We ran LDA on β′-ZnCu and found that its volume of the conventional unit cell is 23.47 Å³, its number of atoms in the cell is 2 and its volume per atom is 11.73 Å³.
We ran GGA-PBEsol on thortveitite-type Sc2Ge2O7 and found that its volume of the conventional unit cell is 273.3 Å³ and its number of formula units Z is 2.
When KNa4I5 (Immm) is calculated with r2SCAN+rVV10, the volume of the conventional unit cell is 697.0 Å³ and the number of formula units Z is 2.
We ran vdW-DF2 on monoclinic GaTlSe2 (C2/c, monoclinic) and found that its volume of the conventional unit cell (64 atoms) is 2056 Å³.
When AlGaAu2Ca (I-4m2, tetragonal) is calculated with PET-OMAD-S (machine-learned potential), the volume of the conventional unit cell is 199.6 Å³ and the number of formula units Z is 2.
We ran HSE on TiNa2O3 (C2/c, monoclinic) and found that its volume of the conventional unit cell is 319.7 Å³, its number of atoms in the cell is 24 and its volume per atom is 13.32 Å³.
When Ti2BiNaO6 (P1, triclinic) is calculated with r²SCAN, the volume of the conventional unit cell is 470.8 Å³ and the number of atoms in the cell is 40.
We ran r²SCAN on TaYC2 (R-3m, rhombohedral) and found that its volume of the conventional unit cell (hexagonal axes) is 157.8 Å³, its number of formula units Z is 3 and its volume per atom is 13.15 Å³.
When fcc Ag is calculated with SevenNet-l3i5 (machine-learned potential), the volume of the conventional unit cell is 72.27 Å³ and the number of atoms in the cell is 4.
When Rb2CN2 (C2/m) is calculated with r2SCAN+rVV10, the volume of the conventional unit cell is 201.2 Å³, the number of atoms in the cell is 10 and the volume per atom is 20.12 Å³.
We ran PET-OMAD-S (machine-learned potential) on MgCdAl3InS8 (R3m) and found that its volume of the conventional unit cell (hexagonal axes, 42 atoms) is 831.8 Å³ and its volume per atom is 19.80 Å³.
We ran r²SCAN on Pt4Sb (Imma, orthorhombic) and found that its volume of the conventional unit cell (20 atoms) is 336.2 Å³.
When PdNiNa2F6 (R3, rhombohedral) is calculated with r2SCAN+U, the volume of the conventional unit cell (hexagonal axes) is 379.2 Å³ and the number of formula units Z is 3.
When Co2Rb3CsO4 (Amm2, orthorhombic) is calculated with GGA-PBEsol, the volume of the conventional unit cell is 459.6 Å³ and the number of formula units Z is 2.
We ran SevenNet-l3i5 (machine-learned potential) on Al3Ir (R-3m, rhombohedral) and found that its volume of the conventional unit cell (hexagonal axes) is 184.6 Å³ and its number of formula units Z is 3.
We ran r²SCAN on AlBi2ScO6 (P2_1/c, monoclinic) and found that its volume of the conventional unit cell is 238.5 Å³, its number of formula units Z is 2 and its volume per atom is 11.92 Å³.
We ran B1WC on In2AlN3 (P3m1) and found that its volume of the conventional unit cell is 81.28 Å³, its number of atoms in the cell is 6 and its volume per atom is 13.55 Å³.
When Sc2Co3In (P63/mmc) is calculated with PET-OMat-S (machine-learned potential) (remark: doubtful: it relaxed to a cell whose proportions differ from the given one's by over 8%), the volume of the conventional unit cell (Z = 2) is 187.8 Å³.
We ran r2SCAN+rVV10 on Os3RuGe4 (R3, rhombohedral) and found that its volume of the conventional unit cell (hexagonal axes, 24 atoms) is 347.3 Å³.
When Pd2HfGa (Fm-3m) is calculated with B3LYP, the volume of the conventional unit cell (16 atoms) is 271.0 Å³ and the volume per atom is 16.94 Å³.
We ran PBEsol+D3(BJ) on Tl2SrP2 (P6_3/mmc, hexagonal) and found that its volume of the conventional unit cell is 264.1 Å³, its number of atoms in the cell is 10 and its volume per atom is 26.41 Å³.
When ZnCl2 (Pna2_1, orthorhombic) is calculated with GGA-PBEsol, the volume of the conventional unit cell is 304.2 Å³ and the number of formula units Z is 4.
When MgSr2TeO6 (P2_1/c, monoclinic) is calculated with GGA-PBE, the volume of the conventional unit cell is 258.2 Å³ and the number of atoms in the cell is 20.
When Sc2YMgO (P4/mmm, tetragonal) is calculated with GGA-PBEsol, the volume of the conventional unit cell (Z = 1) is 94.82 Å³.